LuNbS₂O₂ [C2, no. 5] was studied in r2SCAN+D3(BJ) (remark: doubtful), where its average high-frequency dielectric constant equals 8.029 and its n$_{∞}$ (orientational average) equals 2.834.